{"compound": "Hg2Cd3S4Se", "space_group": "R3m, no. 160", "system": "+1% equibiaxial strain in (0001)", "method": "Stillinger-Weber (force field)", "softest optical mode frequency at q = 0 (negative if unstable) [cm-1]": 38.50}
{"compound": "beta-WB", "space_group": "Cmcm", "method": "r²SCAN", "softest optical mode frequency at q = 0 (negative if unstable) [cm-1]": 159.2}
{"compound": "Ta4ZrNbW2Co4", "space_group": "Amm2", "system": "+0.75% biaxial strain in the (001) plane", "method": "GGA-PBEsol", "softest optical mode frequency at q = 0 (negative if unstable) [cm-1]": 83.80}
{"compound": "intermetallic CaMgZn2Ga", "space_group": "I-4m2, no. 119", "method": "SG4", "softest optical mode frequency at q = 0 (negative if unstable) [cm-1]": 98.22}
{"compound": "Ge2Sn4SiC", "space_group": "Amm2, no. 38", "system": "+1.6% axial strain in the [100] direction", "method": "HISS", "softest optical mode frequency at q = 0 (negative if unstable) [cm-1]": 52.14}
{"compound": "yttrium niobium oxide (YNbO4)", "space_group": "F-43m, no. 216", "method": "r²SCAN", "softest optical mode frequency at q = 0 (negative if unstable) [cm-1]": 47.35, "average high-frequency dielectric constant": 2.224, "mean long-wavelength refractive index": 1.492, "ne − no": 0.000}
{"compound": "InGaBP3", "space_group": "Imm2, no. 44", "method": "r²SCAN", "softest optical mode frequency at q = 0 (negative if unstable) [cm-1]": 74.80, "κl,avg (300 K) [W m-1 K-1]": 23.60, "direction-averaged lattice contribution to the thermal conductivity at 300 K with every element isotopically pure [W m-1 K-1]": 24.03}
{"compound": "magnesium bismuth oxide (MgBi2O6)", "space_group": "P-31m, no. 162", "method": "rev-vdW-DF2", "softest optical mode frequency at q = 0 (negative if unstable) [cm-1]": 40.84}